Calculations on ScTi3Sn7SbO16 in P21 with r2SCAN yield a unit cell volume (Z = 2) of 878.1 Å³ and a volume per atom of 15.68 Å³.

Calculations on Ti3Mo5 in Imm2 with r2SCAN yield a unit cell volume (Z = 2) of 252.7 Å³ and a volume per atom of 15.79 Å³.